DFT results

Sc2InGa3N6 (Cm, #8)
functional: r2SCAN meta-GGA
unit cell volume: 268.3 Å³
number of formula units Z: 2
volume per atom: 11.18 Å³

Ba3CaO4 (Pm-3m)
functional: HSE06 hybrid DFT
unit cell volume (8 atoms): 157.1 Å³
volume per atom: 19.64 Å³

CdAlSbS (R3m)
functional: r2SCAN meta-GGA
unit cell volume (hexagonal axes): 328.0 Å³
number of atoms in the cell: 12

ScGeSe3 (P-31m, #162)
functional: r2SCAN+rVV10
unit cell volume (Z = 2): 249.7 Å³
volume per atom: 24.97 Å³